Computed values

| crystal | symmetry | method | result |
|---|---|---|---|
| Sc2Pt2Al3Si | Cm, no. 8 | r²SCAN | bulk modulus 134 GPa |
| Ca5Ge3O11 | P-1, no. 2 | r²SCAN | vibrational free energy (50 K) 66 meV/atom; vibrational free energy (100 K) 64 meV/atom; vibrational free energy (200 K) 55 meV/atom; vibrational free energy (298 K) 38 meV/atom; vibrational free energy (600 K) -51 meV/atom; vibrational free energy (1000 K) -223 meV/atom |